Simulation summary

r²SCAN run on Sr6SiGeN6 [#146] finished: volume of the unit cell (hexagonal axes) = 782.0 Å³, number of formula units Z = 3
BLYP run on Sr3BiO6 [#148] finished: unit-cell volume (hexagonal axes) = 535.7 Å³, number of atoms in the cell = 30
r²SCAN+SOC run on ZrN [R3m] finished: cell volume V (hexagonal axes, 12 atoms) = 147.4 Å³, volume per atom = 12.28 Å³
GGA-PBEsol run on YLuSi2O7 [#5] finished: cell volume = 279.7 Å³, number of atoms in the cell = 22, volume per atom = 12.71 Å³